Computed values

crystal; space group; theory; result; observed
BaIr2In2; I4/mmm; r²SCAN; "energy above hull 10 meV/atom; cohesive energy 4.61 eV/atom; states at Fermi level 0.46 per eV per atom; unenhanced Sommerfeld coefficient 5.45 mJ/(mol K²); density 10.63 g/cm³; formation energy with spin-orbit coupling -0.383 eV/atom"; -
BaCaAu4Sn2; R-3m, No. 166; r²SCAN; "energy above hull 110 meV/atom; cohesive energy 3.62 eV/atom; states at Fermi level 0.43 per eV per atom; unenhanced Sommerfeld coefficient 8.08 mJ/(mol K²); density 10.15 g/cm³; formation energy with spin-orbit coupling -0.562 eV/atom"; -
HfBe5; P6/mmm; r²SCAN; "energy above hull 0.0 meV/atom; cohesive energy 4.48 eV/atom; states at Fermi level 0.25 per eV per atom; unenhanced Sommerfeld coefficient 3.54 mJ/(mol K²); density 6.11 g/cm³; formation energy with spin-orbit coupling -0.250 eV/atom"; density = 6.006 g/cm³ (X-ray density)
BaPt2In2; I4/mmm; r²SCAN; "energy above hull 1 meV/atom; cohesive energy 4.43 eV/atom; states at Fermi level 0.56 per eV per atom; unenhanced Sommerfeld coefficient 6.60 mJ/(mol K²); density 10.36 g/cm³; formation energy with spin-orbit coupling -0.761 eV/atom"; -
ZrPd8Sn2; C2/m; r²SCAN; "energy above hull 68 meV/atom; cohesive energy 4.66 eV/atom; states at Fermi level 0.42 per eV per atom; unenhanced Sommerfeld coefficient 10.9 mJ/(mol K²); density 10.83 g/cm³; formation energy with spin-orbit coupling -0.564 eV/atom"; -
GdY2As3; P-3m1, No. 164; r²SCAN; "energy above hull 0.0 meV/atom; cohesive energy 5.27 eV/atom; states at Fermi level 0.07 per eV per atom; unenhanced Sommerfeld coefficient 1.02 mJ/(mol K²); density 6.21 g/cm³"; -
Sc3Hf2Zr3; Immm, No. 71; r²SCAN; "energy above hull 89 meV/atom; cohesive energy 5.16 eV/atom; states at Fermi level 1.50 per eV per atom; unenhanced Sommerfeld coefficient 28.32 mJ/(mol K²); density 6.81 g/cm³; formation energy with spin-orbit coupling 0.067 eV/atom"; -
Ag2Te2Se3; P-1, No. 2; r2SCAN+rVV10; "energy above hull 93 meV/atom; cohesive energy 2.75 eV/atom; states at Fermi level 0.34 per eV per atom; unenhanced Sommerfeld coefficient 5.60 mJ/(mol K²); density 6.63 g/cm³; formation energy with spin-orbit coupling 0.024 eV/atom"; -
CoPdSb; P4/nmm, No. 129; r²SCAN; "energy above hull 183 meV/atom; cohesive energy 3.89 eV/atom; states at Fermi level 0.23 per eV per atom; unenhanced Sommerfeld coefficient 1.62 mJ/(mol K²); density 9.95 g/cm³; formation energy with spin-orbit coupling -0.098 eV/atom"; -
EuHg2In; Fm-3m, No. 225; r²SCAN; "energy above hull 0.0 meV/atom; cohesive energy 1.88 eV/atom; states at Fermi level 0.47 per eV per atom; unenhanced Sommerfeld coefficient 4.40 mJ/(mol K²); density 10.98 g/cm³; formation energy with spin-orbit coupling -0.542 eV/atom"; -
Tb3MnB7; Cmcm; r²SCAN; "energy above hull 0.0 meV/atom; states at Fermi level 0.21 per eV per atom; unenhanced Sommerfeld coefficient 5.4 mJ/(mol K²); density 7.92 g/cm³; net moment without 4f moments 0.00 μB per formula unit"; -
MgMnIr2; P4/mmm; r²SCAN; "energy above hull 46 meV/atom; cohesive energy 5.19 eV/atom; states at Fermi level 0.60 per eV per atom; unenhanced Sommerfeld coefficient 5.64 mJ/(mol K²); density 13.54 g/cm³; formation energy with spin-orbit coupling -0.377 eV/atom"; -
Na2Mn2TaSe6; C2/m, No. 12; r²SCAN; "energy above hull 24 meV/atom; cohesive energy 3.88 eV/atom; states at Fermi level 0.14 per eV per atom; unenhanced Sommerfeld coefficient 3.7 mJ/(mol K²); density 5.20 g/cm³; formation energy with spin-orbit coupling -0.990 eV/atom"; -
TbGa6; P4/nbm, No. 125; r²SCAN; "energy above hull 0.0 meV/atom; states at Fermi level 0.13 per eV per atom; unenhanced Sommerfeld coefficient 2.17 mJ/(mol K²); density 7.26 g/cm³"; -
Ag2MnAsSe4; I-4; r2SCAN+rVV10; "energy above hull 103 meV/atom; cohesive energy 3.19 eV/atom; states at Fermi level 0.08 per eV per atom; unenhanced Sommerfeld coefficient 1.44 mJ/(mol K²); density 5.36 g/cm³"; -
Rh3Ge2; P-3m1, No. 164; r²SCAN; "energy above hull 0.0 meV/atom; cohesive energy 5.33 eV/atom; states at Fermi level 0.27 per eV per atom; unenhanced Sommerfeld coefficient 3.20 mJ/(mol K²); density 10.06 g/cm³"; -
Ir2Zn; P-3m1, No. 164; r²SCAN; "energy above hull 72 meV/atom; cohesive energy 5.33 eV/atom; states at Fermi level 0.67 per eV per atom; unenhanced Sommerfeld coefficient 4.77 mJ/(mol K²); density 17.82 g/cm³; formation energy with spin-orbit coupling -0.093 eV/atom"; -
WRh2Cu; Pmmn; r²SCAN; "energy above hull 40 meV/atom; cohesive energy 5.84 eV/atom; states at Fermi level 0.42 per eV per atom; unenhanced Sommerfeld coefficient 3.92 mJ/(mol K²); density 13.82 g/cm³; formation energy with spin-orbit coupling -0.152 eV/atom"; -
CaPd2Al2; I4/mmm, No. 139; r²SCAN; "energy above hull 53 meV/atom; cohesive energy 4.27 eV/atom; states at Fermi level 0.42 per eV per atom; unenhanced Sommerfeld coefficient 4.90 mJ/(mol K²); density 5.38 g/cm³"; -
Sn3SeS2; C2/c, No. 15; r2SCAN+rVV10; "energy above hull 80 meV/atom; cohesive energy 3.64 eV/atom; states at Fermi level 0.002 per eV per atom; unenhanced Sommerfeld coefficient 0.030 mJ/(mol K²); density 5.53 g/cm³; formation energy with spin-orbit coupling -0.417 eV/atom"; -
HfNb2Mo2; Cmcm, No. 63; r²SCAN; "energy above hull 65 meV/atom; cohesive energy 6.15 eV/atom; states at Fermi level 1.08 per eV per atom; unenhanced Sommerfeld coefficient 12.75 mJ/(mol K²); density 10.49 g/cm³; formation energy with spin-orbit coupling -0.055 eV/atom"; -
Cs3Ag2PuCl9; P-3m1, No. 164; r2SCAN+U; "energy above hull 9 meV/atom; states at Fermi level 0.38 per eV per atom; unenhanced Sommerfeld coefficient 13.3 mJ/(mol K²); density 4.24 g/cm³; states at Fermi level with spin-orbit coupling 0.40 per eV per atom"; -
MnN; F-43m, No. 216; r²SCAN; "energy above hull 149 meV/atom; cohesive energy 4.45 eV/atom; states at Fermi level 0.69 per eV per atom; unenhanced Sommerfeld coefficient 3.28 mJ/(mol K²); density 5.22 g/cm³"; -
Sc2HfZrP4; P2/m; r²SCAN; "energy above hull 11 meV/atom; cohesive energy 5.81 eV/atom; states at Fermi level 0.37 per eV per atom; unenhanced Sommerfeld coefficient 6.88 mJ/(mol K²); density 5.45 g/cm³; formation energy with spin-orbit coupling -1.602 eV/atom"; -